Computed values

ZnLa₃O in #221 by SevenNet-l3i5 (machine-learned potential) → unit cell volume (5 atoms) 131.5 Å³, volume per atom 26.29 Å³
Cd₃HgS₂Se₂ in #160 by HSE06 hybrid DFT → conventional cell volume (hexagonal axes, 24 atoms) 655.7 Å³